Q: What does SevenNet-0 (machine-learned potential) give for AgCuGa (#187)?
A: The unit-cell volume is 46.31 Å³ and the number of atoms in the cell is 3.

Task: estimate the PBE+U result for Zn3Cr4O6F6 (#217).
Answer: unit-cell volume 553.7 Å³, number of formula units Z 2 and volume per atom 14.57 Å³

Q: What does SevenNet-l3i5 (machine-learned potential) give for Rb2CuF5 (#123) (remark: not the ground state)?
A: The unit-cell volume is 153.0 Å³, the number of formula units Z is 1 and the volume per atom is 19.13 Å³.

Q: What does HSEsol give for LiCuGe2Te3 (#8)?
A: The unit-cell volume is 329.7 Å³, the number of atoms in the cell is 14 and the volume per atom is 23.55 Å³.